When La₈P₃Te₄S (#166) is calculated with r2SCAN+rVV10, the resistivity–mean free path product along the worst axis is 46.9 ×10⁻¹⁶ Ω m².

When Pd₄Si (#65) is calculated with r²SCAN, the magnetization M is 0.00 μ_B/atom.